First-principles data

Q: What does r²SCAN+rVV10 give for ZrW2 (110) on a CoGe2 (201) substrate?
A: The work of interfacial separation is 4.39 J/m2, the shortest film–substrate distance is 2.50 Å and the ΔΦ (ZrW2 relative to CoGe2) is -0.73 eV.